monoclinic SnZn3F8 (Cm) by r2SCAN shifted to the HSE06 gap → optical absorption edge at 1 μm⁻¹ (direct transitions only) 5.50 eV, calculated excess of the optical onset over the energy gap 0.49 eV, optical absorption edge at 10 μm⁻¹ (direct transitions only) 5.64 eV, direct absorption coefficient at 589 nm 0.00 per μm, ideal PCE at 0.5 μm absorber thickness (direct transitions only) 0.0 %
K2Hf(PO4)2 (P-3) by r2SCAN shifted to the HSE06 gap → optical absorption edge at 1 μm⁻¹ (direct transitions only) 7.14 eV, calculated excess of the optical onset over the energy gap 0.36 eV, optical absorption edge at 10 μm⁻¹ (direct transitions only) 7.25 eV, direct absorption coefficient at 589 nm 0.00 per μm, ideal PCE at 0.5 μm absorber thickness (direct transitions only) 0.0 %